First-principles data

Compound & Space group & System & Method & Result \\
\hline
Al4NPAs2 & P-42m, No. 111 & - & TM & volume 18.2 Å³/atom \\
K2MgCl4 & I4/mmm & - & r2SCAN+rVV10 & principal EFG component V_zz at the K site -0.75 ×10²¹ V/m²; potassium electric field gradient (EFG) asymmetry parameter 0.00; K quadrupolar coupling magnitude 1.10 MHz; highest nuclear quadrupole resonance frequency of potassium 0.550 MHz; principal EFG component V_zz at the Mg site -0.34 ×10²¹ V/m²; magnesium electric field gradient (EFG) asymmetry parameter 0.00 \\
SrZnV2O7 (10-2) & P21/c, No. 14 & O termination above O and O, from the bulk band edges & r2SCAN & surface electron affinity 4.52 eV \\
Ho2Si4CN6 & P21/c, No. 14 & O_N, Wyckoff position 4e (0.26, 0.53, 0.78), at the chemical potential limit most favorable to the defect & r2SCAN with HSE06 band edges & midgap formation energy 0.12 eV \\
RbAg2PO4 & I-42m & - & TASK & excess of the minimum direct energy gap over E_g (DFT, TASK functional) 0.81 eV \\
HfZr3Mo2Si4 & Amm2, No. 38 & under biaxial strain of +2% in the (001) plane, other dimensions fixed & PET-OMAD-S (machine-learned potential) & energy relative to the unstrained structure 14.43 meV per atom; mean in-plane stress σ_∥ (positive = tensile) 6.651 GPa \\
Sr3GdSb3 & Cc, No. 9 & - & r2SCAN+rVV10 & principal EFG component V_zz at the Gd site -3.62 ×10²¹ V/m²; gadolinium electric field gradient (EFG) asymmetry parameter 0.42; Gd quadrupolar coupling magnitude 111 MHz; highest nuclear quadrupole resonance frequency of gadolinium 57.2 MHz \\
Co3V(PO4)4 & Pm, No. 6 & - & r2SCAN+U & C46 -4.0 GPa \\
NaSr2IO6 & P21/c, No. 14 & - & HSE06 & calculated minimum direct energy gap 4.84 eV; calculated E_g^SOC 4.74 eV; calculated E_g^dir (with SOC) 4.84 eV \\
FeBr2Cl & Imm2 & - & r2SCAN+U+rVV10 & net magnetic moment μ 0.00 μB per atom \\
BaNi3 & P63/mmc & - & r2SCAN & absorptive part of the interband relative permittivity at 0.5 eV 30; absorptive part of the interband relative permittivity at 0.75 eV 16; absorptive part of the interband relative permittivity at 1 eV 20; absorptive part of the interband relative permittivity at 1.25 eV 14; absorptive part of the interband relative permittivity at 1.5 eV 13; absorptive part of the interband relative permittivity at 2 eV 15 \\
Ca5Zn2Ga & I4/mcm, No. 140 & - & r2SCAN & C11 49.5 GPa; C12 20.5 GPa; C13 26.1 GPa; C33 41.3 GPa; C44 25.1 GPa; C66 21.3 GPa \\
TiTaGe2Sb2 & P4mm, No. 99 & - & r2SCAN & bare conduction-electron plasma energy E_p 3.00 eV; minimum unscreened plasma energy over polarizations 1.48 eV; lowest volume plasmon energy E_p 18.47 eV; α_s (opaque sample) 50 %; daylight transmittance of a 10 nm film 16 %; spectral width of the hyperbolic regime 0.00 eV \\
γ-trigermanium tetranitride & - & - & HSE06 & calculated smallest valence-to-conduction band gap at the same k-point 3.500 eV \\
Sr2NiRhO6 & I4/m, No. 87 & - & r2SCAN+U & rms thermal displacement of Sr atoms parallel to c at 298 K 0.092 Å; 298 K rms displacement ⟨u_⊥c²⟩^(1/2) of strontium atoms 0.088 Å; rms thermal displacement of Ni atoms parallel to c at 298 K 0.068 Å; 298 K rms displacement ⟨u_⊥c²⟩^(1/2) of nickel atoms 0.065 Å; rms thermal displacement of Rh atoms parallel to c at 298 K 0.060 Å; 298 K rms displacement ⟨u_⊥c²⟩^(1/2) of rhodium atoms 0.058 Å \\
ZrTi2Ni2Pd2As4 & Pm, No. 6 & - & r2SCAN & C46 1.0 GPa \\